[hybrid DFT (HSE06)] Na2Ca2SbBi (P4mm, No. 99): conventional cell volume = 215.2 Å³, number of formula units Z = 1
[PET-OMAD-S (machine-learned potential)] TaGe2 (P4/nmm): volume of the conventional unit cell = 99.76 Å³, number of formula units Z = 2
[SevenNet-0 (machine-learned potential)] BaRu2P2 (I4/mmm, No. 139): conventional cell volume = 203.5 Å³, number of atoms in the cell = 10
[r2SCAN+rVV10] Ba4BiSbO (I4mm, No. 107): cell volume = 513.0 Å³, number of formula units Z = 2
[r2SCAN+rVV10] 2-MnP4 (P-1): cell volume V = 144.1 Å³, number of atoms in the cell = 10
[DFT (r2SCAN)] Mg2HgO3 (P2/m): unit-cell volume = 135.8 Å³, number of formula units Z = 2, volume per atom = 11.32 Å³
[hybrid DFT (HSE06)] HgSb2S4 (C2/m, No. 12): unit cell volume = 744.8 Å³, number of formula units Z = 4
[r2SCAN+rVV10] Sc4Te5S (C2/m): volume of the unit cell = 552.2 Å³, number of formula units Z = 2
[OFR2] Lu4O (Pm-3m, No. 221): cell volume (Z = 1) = 107.1 Å³
[DFT (r2SCAN)] Ca3PClBr2 (P4/mmm, No. 123): unit cell volume (7 atoms) = 196.4 Å³
[hybrid DFT (HSE06)] In2B5N4As3 (Cm, No. 8): cell volume V = 372.1 Å³, number of formula units Z = 2, volume per atom = 13.29 Å³
[MACE-MPA-0 (machine-learned potential)] Mn7CuN2 (P4/mmm, No. 123): cell volume (Z = 1) = 107.4 Å³, volume per atom = 10.74 Å³
[rev-vdW-DF2] KSb (P2_1/c, No. 14): conventional cell volume (16 atoms) = 604.5 Å³
[r2SCAN+U] Li5Ti3O8 (F222, No. 22): cell volume (Z = 4) = 569.6 Å³
[LDA+U] ZnZrO3 (R-3, No. 148): conventional cell volume (hexagonal axes) = 336.2 Å³, number of formula units Z = 6
[DFT (LDA)] Ba2AgCuO4 (P4/mmm, No. 123): volume of the unit cell = 120.9 Å³, number of atoms in the cell = 8